First-principles data

[r²SCAN] Ra2ScIrO6 (Fm-3m, No. 225): enthalpy of formation = -2.54 eV/atom
[mBEEF] SrTiF6 (R-3, No. 148): enthalpy of formation = -3.90 eV/atom
[r2SCAN+U] TlCrPuO6 (P-31c, No. 163): enthalpy of formation = -1.99 eV/atom
[HSE06] ScLiO2 (P6_3/mmc, No. 194): enthalpy of formation = -3.02 eV/atom
[r2SCAN+rVV10] ZrICl2 (Cmcm, No. 63): enthalpy of formation = -1.76 eV/atom
[HSE06] YCuIn (P6_3/mmc, No. 194): enthalpy of formation = -0.46 eV/atom
[r²SCAN] alpha-BeSO4: enthalpy of formation = -1.98 eV/atom; vs experiment: formation enthalpy = -288.05 kcal/mol (α, 298 K)
[r²SCAN] FeNiPt6 (P4/mmm): enthalpy of formation = -0.20 eV/atom
[r²SCAN] KEu2TaO6 (C2/m, No. 12): enthalpy of formation = -3.04 eV/atom
[r²SCAN] Pd2BiSb (P-6m2, No. 187): enthalpy of formation = -0.36 eV/atom
[HSE06] Mg3Pd4In2 (P-3m1): enthalpy of formation = -0.76 eV/atom
[MACE-MPA-0 (machine-learned potential)] Hf3RhFe2Al3 (P-62m, No. 189): enthalpy of formation = -0.56 eV/atom
[PET-OMat-S (machine-learned potential)] Ti3C2N (Immm, No. 71): enthalpy of formation = -1.22 eV/atom
[r²SCAN] ordered Pt2Ga0.5Al0.5 (Cmcm, No. 63): enthalpy of formation = -0.68 eV/atom
[SevenNet-0 (machine-learned potential)] PrRhSi (P4/nmm): enthalpy of formation = -0.94 eV/atom
[r²SCAN] AgAu2PSe4 (I-42m, No. 121): enthalpy of formation = -0.01 eV/atom
[r²SCAN] C38-type MnAlGe: enthalpy of formation = -0.20 eV/atom
[vdW-DF-cx] Rb2CaCl4 (I4/mmm, No. 139): enthalpy of formation = -2.59 eV/atom
[LDA] D022 VNi3 (I4/mmm) (remark: doubtful: it includes the strain energy of another functional's geometry): enthalpy of formation = -0.28 eV/atom
[r²SCAN] PbYbF7 (P21): enthalpy of formation = -2.99 eV/atom
[r²SCAN] YZr2Ni (P4mm, No. 99): enthalpy of formation = -0.13 eV/atom
[TPSS] LaScGe2 (Amm2, No. 38): enthalpy of formation = -0.80 eV/atom
[r²SCAN] NaCuHgGeSSe3 (P1, No. 1): enthalpy of formation = -0.50 eV/atom
[r2SCAN+rVV10] PdSn4S3 (Pm): enthalpy of formation = -0.44 eV/atom
[SCAN+rVV10] PbHg3Te4 (R3m, No. 160) (remark: doubtful: it includes the strain energy of another functional's geometry): enthalpy of formation = -0.11 eV/atom
[r²SCAN] NaRh2O4 (Fd-3m): enthalpy of formation = -1.17 eV/atom
[r²SCAN] Ag4CuPd3O8 (C2/m, No. 12): enthalpy of formation = -0.38 eV/atom
[r2SCAN+D3] BiTeSe4 (P2/m): enthalpy of formation = -0.09 eV/atom
[HSE06] Sc2TaZn6 (P6/mmm, No. 191) (remark: doubtful: it includes the strain energy of another functional's geometry): enthalpy of formation = -0.22 eV/atom
[r2SCAN+D3(BJ)] Ba3Ca5Cd2 (P1): enthalpy of formation = -0.11 eV/atom
[r²SCAN] Cr2MnFe (F-43m, No. 216): enthalpy of formation = 0.17 eV/atom
[HSE06] Sc6MoO12 (R-3, No. 148): enthalpy of formation = -3.36 eV/atom